1. monoclinic ScV2O6 (Cm, monoclinic): r²SCAN+U with independent particles and r²SCAN+U's gap spread of the onset of absorption between polarisations 0.16 eV, electronic permittivity by independent particles 6.45, absorption coefficient at 589 nm 1.45 per μm, limiting solar efficiency of a film 30 nm thick 4.1 %
2. monoclinic Ga2As2H2ICl (Pm, monoclinic): r²SCAN with independent particles and HSE06's gap spread of the onset of absorption between polarisations 1.86 eV, electronic permittivity by independent particles 5.76, limiting solar efficiency of a film 500 nm thick 24.1 %, absorption coefficient at 589 nm 2.89 per μm